DFT results

Crystal & Symmetry & Functional & Result \\
\hline
ZrS2 & No. 225 & DFT-PBE & unit cell volume (12 atoms) 245.4 Å³; volume per atom 20.45 Å³ \\
Pt5Tl & Cmmm & DFT-r2SCAN & unit cell volume (Z = 2) 195.2 Å³ \\